Calculated properties

MACE-MPA-0+D3(BJ) (machine-learned potential) gives Bi2LaAlO6 (#146) a unit cell volume (hexagonal axes, Z = 3) of 429.7 Å³.
PBEsol gives MgCd2Zn6 (C2/m) a unit-cell volume (18 atoms) of 300.2 Å³ and a volume per atom of 16.68 Å³.
r2SCAN gives Hf2ZrC2N (P-3m1) a volume of the unit cell (6 atoms) of 74.52 Å³.
LDA gives WC-type ZrS a unit cell volume of 34.07 Å³ and a number of formula units Z of 1.
LDA gives CaH2 (P4/nmm) a unit cell volume (6 atoms) of 67.31 Å³.
r2SCAN gives Fe4RhPd (#156) a volume of the unit cell of 78.48 Å³ and a number of formula units Z of 1.
AM05 gives Ba4S3O (#215) a unit cell volume (Z = 1) of 299.7 Å³.
PET-MAD-S 1.6 (machine-learned potential) predicts that Ge3Si5C4 (Pm) has a cell volume of 163.2 Å³ and a number of formula units Z of 1.
r2SCAN predicts that HfTiV2O8 (#35) has a cell volume of 254.3 Å³ and a number of atoms in the cell of 24.
r2SCAN predicts that NaBa2NbO4(O2) (#38) has a unit cell volume of 308.2 Å³ and a number of atoms in the cell of 20.
r²SCAN+rVV10 gives Ge2H12B2N2 (#14) (remark: doubtful) a cell volume V (Z = 2) of 338.7 Å³.
PBE predicts that Rb2LiGaF6 (#225) has a conventional cell volume (40 atoms) of 578.4 Å³ and a volume per atom of 14.46 Å³.